[r2SCAN+rVV10] PdSb2F12 (palladium(II) hexafluoroantimonate) (#148): energy to give off F2 = 4.62 eV per molecule, mass that the first step gives off as F2 = 13.1 %